DFT results

Calculations on Sr3CoScO6 (space group R-3c) (at 600 K) with r2SCAN+U yield a κ_L along a in a single 100 nm grain of 2.6 W/m-K, a single-grain lattice thermal conductivity κ_l (b axis, 100 nm grain) of 2.6 W/m-K and an intragrain lattice thermal conductivity along c for a grain size of 100 nm of 6.3 W/m-K.
With r2SCAN+rVV10, we obtain for InSe (space group C2/m) (at 300 K) a κ_L along a in a single 100 nm grain of 3.1 W/m-K, a single-grain lattice thermal conductivity κ_l (b axis, 100 nm grain) of 3.1 W/m-K and an intragrain lattice thermal conductivity along c for a grain size of 100 nm of 1.5 W/m-K.
Calculations on Sr3Mn2TiO9 (space group P-3m1) (at 600 K) with r2SCAN+U yield a κ_L along a in a single 100 nm grain of 3.9 W/m-K, a single-grain lattice thermal conductivity κ_l (b axis, 100 nm grain) of 3.9 W/m-K and an intragrain lattice thermal conductivity along c for a grain size of 100 nm of 3.7 W/m-K.
With r2SCAN+U, we obtain for CuMgCoO4 (space group Imma) (at 600 K) a κ_L along a in a single 100 nm grain of 10 W/m-K, a single-grain lattice thermal conductivity κ_l (b axis, 100 nm grain) of 9.8 W/m-K and an intragrain lattice thermal conductivity along c for a grain size of 100 nm of 9.5 W/m-K.